Computed values

1. orthorhombic Ti3Mo [#63]: rVV10 theoretical VBM–CBM gap 0.00 eV
2. rhombohedral KBa2Os3O12 [#166]: DFT-r2SCAN osmium site moment 0.13 μ_B